First-principles data

triclinic C10H18Br2N4S2Sn in No. 2, uniaxial strain ∥ [010]: +2.4%, transverse dimensions constant by r²SCAN+D3(BJ) (remark: doubtful: the cells may differ in a second way, such as a distortion that only some of them made, so their differences needn't come from the stated change) -> CBM effective mass 2.58 m₀
monoclinic SrAuF6 in No. 12 by DFT-r2SCAN -> CBM effective mass 2.10 m₀
monoclinic Tl4Sb2S5 in No. 8 by r²SCAN+rVV10 -> CBM effective mass 0.58 m₀
tetragonal BaTeO4 in No. 88 by DFT-r2SCAN -> CBM effective mass 0.55 m₀
monoclinic FrTa(AsO4)2 in No. 12 by DFT-r2SCAN -> CBM effective mass 1.10 m₀
trigonal Cs3NdNb2O8 in No. 164 by DFT-r2SCAN -> CBM effective mass 0.94 m₀
orthorhombic KBeCrS3 in No. 63 by DFT-r2SCAN -> CBM effective mass 1.00 m₀
MgGeO3 ilmenite, -1.5% [1-100] uniaxial strain by mBJ -> CBM effective mass 0.43 m₀
KIrTe2 in P-3m1 by TM -> CBM effective mass 0.29 m₀
Na2(NH3)H2 in Cm by r²SCAN+rVV10 -> CBM effective mass 1.20 m₀
tetragonal LaScAl2O6 in No. 123, +1.5% [100]/[001] shear strain by AM05 -> CBM effective mass 0.71 m₀
monoclinic V2O5 in No. 14 by HSE06+D3(BJ) -> CBM effective mass 0.92 m₀
monoclinic KH3PO3F in No. 14 by DFT-r2SCAN -> CBM effective mass 2.20 m₀
monoclinic FrCrV2O7 in No. 13 by r²SCAN+U -> CBM effective mass 7.50 m₀
triclinic C20H16Br2 in No. 2, under biaxial strain of +0.8% in the (001) plane by r²SCAN+rVV10 (remark: doubtful) -> CBM effective mass 1.56 m₀
orthorhombic CsLiLa2O4 in No. 63 by DFT-r2SCAN -> CBM effective mass 0.84 m₀
tetragonal Li2CaSnF8 in No. 82 by DFT-r2SCAN -> CBM effective mass 0.93 m₀
Nb2MoO8 in Cmm2, on the lattice of V2MoO8 by DFT-PBEsol -> CBM effective mass 0.75 m₀
monoclinic K3Ac2ScS6 in No. 12 by r²SCAN+rVV10 -> CBM effective mass 0.75 m₀
tetragonal CsRbK2Sr4Bi4 in No. 107, +1.6% (001) biaxial strain, out-of-plane dimension fixed by DFT-HSE06 -> CBM effective mass 0.17 m₀
monoclinic AgClF in No. 15 by DFT-r2SCAN -> CBM effective mass 0.50 m₀
tetragonal Mg2Sc2N2SO in No. 139 by r²SCAN+D3(BJ)-ATM -> CBM effective mass 0.32 m₀
tetragonal Cs2OsCl6 in No. 139 by r²SCAN+rVV10 -> CBM effective mass 29.00 m₀
trigonal K6OSeS in No. 156, superlattice with 1/1 periodicity by DFT (LDA) -> CBM effective mass 0.29 m₀
monoclinic Na2(SH)Br in No. 11 by DFT-r2SCAN -> CBM effective mass 0.36 m₀
trigonal MnPd2O6 in No. 162, ultrathin sheet, 1-layer by HSE12 -> CBM effective mass 1.04 m₀
rhombohedral Sr3LuIrO6 in No. 167 by DFT-r2SCAN -> CBM effective mass 0.76 m₀
KLaSn2O6 in Imm2 by BEEF-vdW -> CBM effective mass 0.41 m₀
orthorhombic Br3F in No. 36, P = 2 GPa by rev-vdW-DF2 -> CBM effective mass 0.42 m₀
trigonal Tl3Cd2SnF9 in No. 164 by DFT-r2SCAN -> CBM effective mass 1.20 m₀
tetragonal K2NiF4 in No. 139 by r²SCAN+U -> CBM effective mass 4.90 m₀
triclinic C30H28N6NiO4S2 in No. 2 by r²SCAN+rVV10 -> CBM effective mass 6.00 m₀